DFT results

compound	symmetry	functional	surface energy [J/m2]
(001)-oriented Ca$_3$SiO$_4$Cl$_2$ surface	No. 14	r2SCAN	0.6
(20-21)-oriented FeNi$_7$ surface	No. 187	r2SCAN	2.3